First-principles data

| formula | space group | case | method | remark | result |
|---|---|---|---|---|---|
| orthorhombic PtIr7 | Fmm2 | - | PET-OMat-S (machine-learned potential) | - | lowest zone-center optical phonon frequency (negative if imaginary) 84.86 cm^-1 |
| infinite-layer CuCaO2 | - | Na dopant on a Cu site, site fraction 1/8 | N12 | - | N(E) within ~0.4 eV of EF 0.170 states/eV per atom |
| Cu (110)/CuBSe2 (110) stack | - | - | r²SCAN+rVV10 | - | shortest interatomic distance across the interface 2.09 angstrom; interfacial dipole energy -0.13 eV |
| triclinic C12H10Cl2N2 | P-1 | - | r²SCAN+rVV10 | - | effective mass of electrons 7.50 m_e |
| monoclinic YOF | P2_1/c | - | r²SCAN | - | hole Fröhlich mass 2.8 m_e; Fröhlich effective mass for electrons 0.55 m_e |
| NdCo2In | Pmma | - | r²SCAN | - | calculated density 8.09 g/cc; energy relative to competing phases 69 meV per atom; DOS at the Fermi level 0.58 per eV per atom |
| Tl3Ag2PaSe6 | C2/m | - | r²SCAN+rVV10 | - | position of the reflectivity dip 490 nm; minimum reflectance of the dip 28 % |
| monoclinic NbAlO4 | C2/m | - | r²SCAN | with a line 85% as strong at 239 cm⁻¹ | wavenumber of the most intense Raman band in the 120–400 cm⁻¹ region 125 cm^-1 |
| hexagonal AgDy3GeS7 | P6_3 | Fe dopant on a Dy site | DD-RSH-CAM | 4f levels left out | trap level Et − Ev (0/+2) 0.35 eV; trap depth Ec − Et (0/+2) 2.80 eV; trap level Et − Ev (-1/0) 0.60 eV; trap depth Ec − Et (-1/0) 2.55 eV |
| orthorhombic Pa2SrN4 | Cmcm | - | r²SCAN | - | formation energy from the elements -1.7 eV/atom |
| hexagonal Ti3HfN4 | P6_3/mmc | - | r²SCAN | - | formation energy from the elements -1.9 eV/atom |
| Ti3Nb3Si4 | Amm2 | - | r²SCAN | - | unscreened plasma energy of the conduction electrons 2.87 eV; smallest eigenvalue of the unscreened plasma frequency tensor 2.30 eV; first (lowest) plasmon energy 19.43 eV; αs (opaque sample) 45 %; T_lum (film thickness 10 nm) 26 %; energy width ΔE of the hyperbolic window 0.00 eV |